Computed values

- C40 NbSi2, at 300 K: r²SCAN cubic forces at classical thermal displacements percent of harmonic 13, four phonon percent of heat carrying phonons scattering 5, tunnelling percent of conductivity 1
- WCu2O4 (P-1), at 300 K: r²SCAN cubic forces at classical thermal displacements percent of harmonic 18, tunnelling percent of conductivity 30
- SnRh2MgO6 (R3), at 600 K: r²SCAN cubic forces at classical thermal displacements percent of harmonic 19, four phonon percent of heat carrying phonons scattering 5, tunnelling percent of conductivity 2
- CuGaTeSe (R3m), at 300 K: r2SCAN+rVV10 cubic forces at classical thermal displacements percent of harmonic 23, four phonon percent of heat carrying phonons scattering 13, tunnelling percent of conductivity 1
- Ba2Sc2B4O11 (C2/c), at 300 K: r²SCAN cubic forces at classical thermal displacements percent of harmonic 13
- RuAgTeO6 (P-31c), at 600 K: r²SCAN cubic forces at classical thermal displacements percent of harmonic 21, four phonon percent of heat carrying phonons scattering 20, tunnelling percent of conductivity 12
- Ga2ZnTeSe3 (P1), at 300 K: r2SCAN+rVV10 cubic forces at classical thermal displacements percent of harmonic 18, four phonon percent of heat carrying phonons scattering 8, tunnelling percent of conductivity 1
- MgZnPdO4 (Imma), at 600 K: r²SCAN cubic forces at classical thermal displacements percent of harmonic 22, four phonon percent of heat carrying phonons scattering 11, tunnelling percent of conductivity 4